First-principles data

At the DFT (PBEsol) level, As5P3Zr4 (Pm) shows a unit cell volume of 212.9 Å³ and a number of formula units Z of 1.
According to r2SCAN+rVV10, BiLi3O4 (I-43m) (remark: doubtful: the cell isn't fully relaxed) has a unit cell volume of 645.8 Å³ and a number of formula units Z of 8.
At the PET-OMat-S (machine-learned potential) level, Co2MgO3 (P3m1) shows a unit cell volume of 73.72 Å³ and a number of atoms in the cell of 6.
At the rev-vdW-DF2 level, AuGe2 (Pbca) shows a unit cell volume (Z = 4) of 239.3 Å³.
At the r2SCAN+rVV10 level, As3CuMg2Sr2 (P6_3/mmc) shows a unit cell volume (Z = 2) of 378.1 Å³.
According to DFT (r2SCAN), A15 AuNb3 has a unit cell volume (Z = 2) of 141.8 Å³ and a volume per atom of 17.72 Å³.
At the DFT (r2SCAN) level, B4Mn2Ta (Immm) shows a unit cell volume (14 atoms) of 123.3 Å³.
According to DFT (r2SCAN), As2MgN4 (R-3) has a unit cell volume (hexagonal axes) of 1612 Å³ and a number of atoms in the cell of 126.